Compound; Space group; Method; Result
Li2NaSbBr6; R3, rhombohedral; r2SCAN+rVV10; "electron DOS effective mass 1.6 m_e; effective density of states in the conduction band at 300 K 5.2e+19 cm⁻³; energy distance from the lowest conduction band to the next 0.17 eV; m_h 2.9 m_e; m_h* (DOS) 8.0 m_e; 300 K effective density of valence-band states N_V 5.7e+20 cm⁻³"
Cs4HClF2; P2/m; r2SCAN+rVV10; "electron DOS effective mass 1.4 m_e; effective density of states in the conduction band at 300 K 4e+19 cm⁻³; energy distance from the lowest conduction band to the next 0.00 eV; m_h 10 m_e; m_h* (DOS) 8.9 m_e; 300 K effective density of valence-band states N_V 6.7e+20 cm⁻³"
C8H14N2O7; P-1, triclinic; r2SCAN+rVV10; "electron DOS effective mass 15 m_e; effective density of states in the conduction band at 300 K 1.5e+21 cm⁻³; energy distance from the lowest conduction band to the next 0.01 eV; m_h 4.9 m_e; m_h* (DOS) 6.0 m_e; 300 K effective density of valence-band states N_V 3.6e+20 cm⁻³"
Mg7Ba6H26; Immm, orthorhombic; r2SCAN meta-GGA; "electron DOS effective mass 1.7 m_e; effective density of states in the conduction band at 300 K 5.8e+19 cm⁻³; energy distance from the lowest conduction band to the next 0.34 eV; m_h 2.0 m_e; m_h* (DOS) 4.0 m_e; 300 K effective density of valence-band states N_V 2e+20 cm⁻³"
SnBi2S4; C2/m, monoclinic; r2SCAN+rVV10; "electron DOS effective mass 0.55 m_e; effective density of states in the conduction band at 300 K 1e+19 cm⁻³; energy distance from the lowest conduction band to the next 0.97 eV; m_h 0.36 m_e; m_h* (DOS) 1.0 m_e; 300 K effective density of valence-band states N_V 2.6e+19 cm⁻³"
NaCoFeF6; P-31c; r2SCAN+U; "electron DOS effective mass 26 m_e; effective density of states in the conduction band at 300 K 3.2e+21 cm⁻³; energy offset of the next same-spin conduction band 0.01 eV; m_h* (DOS) 37 m_e; 300 K effective density of valence-band states N_V 5.7e+21 cm⁻³; spacing between the uppermost valence band and the next one of like spin 0.00 eV"
Ac3O4Br; Cmcm, orthorhombic; r2SCAN meta-GGA; "electron DOS effective mass 0.37 m_e; effective density of states in the conduction band at 300 K 5.7e+18 cm⁻³; energy distance from the lowest conduction band to the next 0.94 eV; m_h 3.1 m_e; m_h* (DOS) 3.9 m_e; 300 K effective density of valence-band states N_V 1.9e+20 cm⁻³"
C7H3F3O2; P21/c, monoclinic; r2SCAN+rVV10; "electron DOS effective mass 5.6 m_e; effective density of states in the conduction band at 300 K 3.4e+20 cm⁻³; energy distance from the lowest conduction band to the next 0.00 eV; m_h 5.2 m_e; m_h* (DOS) 6.4 m_e; 300 K effective density of valence-band states N_V 4.1e+20 cm⁻³"
TlGdPo2; R-3m, rhombohedral; r2SCAN+rVV10; "electron DOS effective mass 3.0 m_e; effective density of states in the conduction band at 300 K 1.3e+20 cm⁻³; energy offset of the next same-spin conduction band 0.04 eV; m_h 0.23 m_e; m_h* (DOS) 0.23 m_e; 300 K effective density of valence-band states N_V 2.8e+18 cm⁻³"
MnTl3Na3Br8; R-3m, rhombohedral; r2SCAN+U+rVV10; "electron DOS effective mass 0.59 m_e; effective density of states in the conduction band at 300 K 1.1e+19 cm⁻³; energy offset of the next same-spin conduction band 0.39 eV; m_h 0.81 m_e; m_h* (DOS) 1.1 m_e; 300 K effective density of valence-band states N_V 3e+19 cm⁻³"
OsI2F2; Cmmm; r2SCAN+rVV10; "electron DOS effective mass 3.9 m_e; effective density of states in the conduction band at 300 K 1.9e+20 cm⁻³; energy offset of the next same-spin conduction band 0.17 eV; m_h 0.65 m_e; m_h* (DOS) 0.64 m_e; 300 K effective density of valence-band states N_V 1.3e+19 cm⁻³"
Pb5Ga3F19; I4cm; r2SCAN meta-GGA; "electron DOS effective mass 2.1 m_e; effective density of states in the conduction band at 300 K 7.6e+19 cm⁻³; energy distance from the lowest conduction band to the next 0.03 eV; m_h 8.6 m_e; m_h* (DOS) 8.8 m_e; 300 K effective density of valence-band states N_V 6.6e+20 cm⁻³"